Computed values

Q: What does r2SCAN+U give for YTiSi$_{2}$O$_{7}$ in C2, monoclinic?
A: The electron effective mass perpendicular to the ab plane is 22 mₑ, the electron m* (∥ b) is 37 mₑ and the m$_{e}$* along a is 39 mₑ.

Q: What does r²SCAN give for SrZrO$_{3}$ in R$\bar{3}$c, rhombohedral?
A: The m$_{n}$* parallel to the (001) plane is 0.84 mₑ and the c-axis electron effective mass is 0.85 mₑ.

Q: What does r²SCAN give for LaTaN$_{3}$ in P1, triclinic?
A: The m$_{e}$* (4° from [001]) is 0.58 mₑ, the electron effective mass m$_{e}$* (7° off the b-axis) is 0.96 mₑ and the electron effective mass at 5° from the normal to the bc plane is 1.9 mₑ.

Task: estimate the r2SCAN+U result for UTa$_{3}$O$_{10}$ in Fddd, orthorhombic.
Answer: m$_{e}$* along a 9.9 mₑ

Q: What does r2SCAN+U give for Ba$_{4}$CaU$_{3}$O$_{12}$ in C2/m, monoclinic?
A: The m$_{e}$* along a is 2.8 mₑ and the electron m* (∥ b) is 2.9 mₑ.

Task: estimate the r²SCAN result for K$_{3}$BiTa$_{2}$O$_{9}$ in P$\bar{3}$m1, trigonal.
Answer: m$_{n}$* parallel to the (001) plane 0.49 mₑ and c-axis electron effective mass 0.51 mₑ